Formula  Space group  System  Theory  Remark  Result
(114)-oriented T-yttrium orthotantalate surface  I4₁/a  -  r2SCAN  -  surface energy 1.17 J/m2
lanthanum scandium oxide  I4/mcm  -  r2SCAN  -  formation energy -3.78 eV/atom
sulphur  P3₂21  -  LDA  doubtful: it relaxed to a cell whose proportions differ from the given one's by over 8%  mean electron effective mass 0.47 m_e
CuAl₃As₂Se₂  P4̄m2  -  Boltzmann equation in r2SCAN  -  share of the lattice thermal conductivity that is tunnelling between modes at 300 K by the Boltzmann equation in r2SCAN 0.77 %; ratio of the best direction's lattice thermal conductivity to the worst's at 300 K by the Boltzmann equation in r2SCAN 2.12; lattice thermal conductivity in its worst direction at 300 K by the Boltzmann equation in r2SCAN 5.92 W/(m K); mean width of the phonons, as a share of their frequency, at 300 K by the Boltzmann equation in r2SCAN 1.07 %; mean lattice thermal conductivity in r2SCAN at 300 K 10.35 W/(m K)
C7H3Cl2NO4  P-1  -  r2SCAN+rVV10 shifted to the HSE06 gap  -  refractive index at 589 nm (at 42° from a) 1.56; refractive index at 589 nm (at 35° from b) 1.94; refractive index at 589 nm (at 39° from c) 2.05
monoclinic ZrO2  P21/c  Ca on Zr's site next to Cl on O's site  PBE0  the host may rearrange around Ca_Zr–Cl_O(+1)  transition level above valence band (+1/-1) 1.60 eV
Ba4Sb2O  I4mm  -  HSE06  -  computed least direct gap 1.17 eV; computed band gap with spin-orbit coupling 0.96 eV; computed least direct gap with spin-orbit coupling 0.96 eV
Th2Ni17-type Lu₂Fe₁₇  P6₃/mmc  -  r2SCAN  -  formation energy -0.01 eV/atom
Ni2GaAl2  P-3m1  (01-11) surface, no spin  PBEsol  -  work function 4.43 eV
CsLiFeCrV₂O₉  P2₁/m  -  HSE06  -  computed least direct gap 2.84 eV
Y₂SiBr₂  R3̄m  -  r2SCAN+rVV10  -  mean Bader charge (Y) 1.81 e; mean Bader charge (Si) -2.10 e; mean Bader charge (Br) -0.76 e
intermetallic NbFeRhPt  Pmmm  -  r2SCAN  -  field gradient's asymmetry (Nb) 0.98; quadrupole coupling size (Nb) 4.02 MHz; highest NQR line (Nb) 0.615 MHz; field gradient Vzz (Fe) 4.03 ×10²¹ V/m²; field gradient's asymmetry (Fe) 0.27
rock-salt lanthanum monosulphide  Fm3̄m  -  RPBE  -  elastic constant C33 174 GPa; elastic constant C44 23.0 GPa; elastic constant C66 23.0 GPa
Ni₄GeB  C2/c  -  r2SCAN  -  states at the Fermi level 0.53 per eV per atom
TaSeS₂  Pnma  -  r2SCAN  -  mean Bader charge (Ta) 2.06 e; mean Bader charge (Se) -0.44 e; mean Bader charge (S) -0.81 e
Pb2AlTaO6  Fm-3m  at 3 GPa  GAM  -  lowest optical phonon at the zone centre (negative if imaginary) 39.65 cm⁻¹